Simulation summary

Formula & Symmetry & Functional & Tl-site Vzz [×10²¹ V/m²] & Thallium electric field gradient (EFG) asymmetry parameter & Cr-site Vzz [×10²¹ V/m²] & Chromium electric field gradient (EFG) asymmetry parameter & Size of the Cr NMR quadrupolar coupling CQ [MHz] & Cr NQR frequency ν_NQR (highest line) [MHz] \\
\hline
Tl2CrF5 & P4/mmm, #123 & r2SCAN+U & 5.76 & 0.25 & 5.38 & 0.00 & 19.5 & 9.76 \\